Simulation summary

compound & space group & experiment & theory & result \\
\hline
Ba2LiAuO4 & P4/mmm & - & PBEsol & calculated density 7.223 g/cc; average nearest-neighbor distance 2.215 angstrom; unit cell dimension a 5.814 angstrom; c 3.690 angstrom; average of the 2 shortest interatomic distances from the Li site 2.089 angstrom \\
CdCuAgSiTeSe$_3$ & No. 1 & - & r²SCAN+rVV10 & calculated density 5.64 g/cc; energy above the lowest-energy combination of other phases 41 meV atom⁻¹; cohesive energy of the solid 3.36 eV atom⁻¹ \\
Ga$_3$AgCa & No. 119 & - & r²SCAN & calculated density 5.971 g/cc; average nearest-neighbor distance 2.679 angstrom; unit cell dimension a 4.257 angstrom; c 10.96 angstrom; average of the 4 shortest interatomic distances from the Ag site 2.609 angstrom \\
Li$_2$NH$_3$Te & No. 156 & - & vdW-DF3-opt2 & calculated density 2.34 g/cc; energy above the lowest-energy combination of other phases 25 meV atom⁻¹ \\
GaF$_3$ & No. 167 & density 4.47 g/cm³ (rhombohedral), cohesive energy 4.35 eV per atom (heats of formation) & r²SCAN & calculated density 4.57 g/cc; energy above the lowest-energy combination of other phases -1028 meV atom⁻¹; cohesive energy of the solid 4.27 eV atom⁻¹ \\
TbCuSi2 & Cmcm & - & r²SCAN & calculated density 6.87 g/cc; energy above the lowest-energy combination of other phases 32 meV atom⁻¹; DOS at the Fermi level 0.19 per eV per atom \\
PbO & No. 186 & PbO (litharge (tetragonal), P4/nmm): density 9.3 g/cm³ & r²SCAN+rVV10 & calculated density 8.86 g/cc \\
NiFeHfSi$_2$ & No. 66 & - & r²SCAN & calculated density 8.730 g/cc; average nearest-neighbor distance 2.344 angstrom; unit cell dimension a 5.255 angstrom; unit-cell edge length b 9.409 angstrom; c 5.373 angstrom; average of the 4 shortest interatomic distances from the Fe site 2.211 angstrom \\